Calculated properties

According to r2SCAN, LaNiCuGe₂ (space group P4/nmm) has a twice the first moment of the Eliashberg function α²F(ω) in r2SCAN of 101 meV² and a r2SCAN logarithmically averaged phonon energy ħω_log of 15.3 meV.